1. BiKCs2F6 (R-3, No. 148), element: F, temperature: 800, vacancies: 0: PET-MAD, by classical dynamics (remark: an upper limit) base-10 logarithm of the tracer self-diffusion coefficient of fluorine (or an upper bound on it) in the perfect lattice at 800 K, from molecular dynamics with a universal machine-learning potential -8.35 cm²/s, universal-MLIP MD log₁₀(σ) for F ion conduction in the defect-free lattice at T = 800 K (value or upper bound) -3.58 S/cm